[HSE06] monoclinic HfO2, carbon–carbon complex (CO–CO) (remark: a level of C_O–C_O may be missing; shallow levels aren't counted): lower limit of the stable charge-state range = -4 e
[HSE06] alpha-SnO in P4/nmm, vacancy of Sn next to a vacancy of Sn (remark: v_Sn–v_Sn(-4) may not be converged; shallow levels aren't counted): lower limit of the stable charge-state range = -4 e
[HSE06] sphalerite TeZn, vacancy–phosphorus complex (VTe–PTe) (remark: the host may rearrange around P_Te–v_Te(-1); P_Te–v_Te can rearrange into a lower defect; shallow levels aren't counted): lower limit of the stable charge-state range = -1 e
[HSE06] wurtzite OZn in P6_3mc, no. 186, sulfur–copper complex (SO–CuZn) (remark: Cu_Zn–S_O can rearrange into a lower defect; shallow levels aren't counted): lower limit of the stable charge-state range = 0 e
[HSE06] zinc-blende GeSi, phosphorus–phosphorus complex (PSi–PGe), an ordered alloy (remark: P_Ge–P_Si can rearrange into a lower defect; shallow levels aren't counted): lower limit of the stable charge-state range = 0 e
[HSE06] β-N4Si3 in P6_3/m, no. 176, oxygen–carbon complex (O_i–C_Si) (remark: some electrons of C_Si–O_i(-6) may be the host's own; C_Si–O_i(-6) may not be converged; C_Si–O_i can rearrange into a lower defect; shallow levels aren't counted): lower limit of the stable charge-state range = -6 e
[HSE06] rutile GeO2 in P42/mnm, N on O's site next to interstitial H (remark: shallow levels aren't counted): lower limit of the stable charge-state range = 0 e
[HSE06] alpha-quartz SiO2 in P3221, Mg on Si's site next to a vacancy of O (remark: shallow levels aren't counted): lower limit of the stable charge-state range = -2 e
[HSE06] alpha-Al2O3, nitrogen–germanium complex (NO–GeAl) (remark: shallow levels aren't counted): lower limit of the stable charge-state range = -2 e